* K2BaS12O12 in P2/c, #13: r2SCAN shifted to the HSE06 gap refractive index at 589 nm normal to the bc plane 1.80, refractive index along the b axis at 589 nm 1.80, RI at 589 nm (along c) 1.96
* Fe2OF2 in C2/c, #15: r2SCAN+U shifted to the HSE06 gap refractive index at 589 nm in a direction 25° from the a axis 1.78, principal refractive index at 589 nm (axis inclined 26° to c) 1.79, refractive index along the b axis at 589 nm 1.81
* Cs2PtBr4Cl2 in I4/mmm: r2SCAN+rVV10 shifted to the HSE06 gap no(589 nm) 2.22, RI at 589 nm (along c) 2.02
* KHg2InSe4 in I222, #23: r2SCAN+rVV10 shifted to the HSE06 gap a-axis refractive index at 589 nm 3.04, refractive index along the b axis at 589 nm 2.83, RI at 589 nm (along c) 2.38
* Ba2Bi2Se5 in P-3m1: r2SCAN shifted to the HSE06 gap with spin–orbit coupling no(589 nm) 3.83, RI at 589 nm (along c) 3.62
* VO2F in Pbcm: r2SCAN+rVV10 shifted to the HSE06 gap a-axis refractive index at 589 nm 2.10, refractive index along the b axis at 589 nm 1.87, RI at 589 nm (along c) 2.07
* BaAgBiSe3 in P2_1/m, #11: r2SCAN+rVV10 shifted to the HSE06 gap refractive index n for 589 nm light polarised nearly normal to the b–c plane 3.33, principal refractive index at 589 nm (axis inclined 3° to c) 3.39, refractive index along the b axis at 589 nm 3.53
* ScGaTeO6 in P-31c, #163: r2SCAN shifted to the HSE06 gap no(589 nm) 1.97, RI at 589 nm (along c) 1.93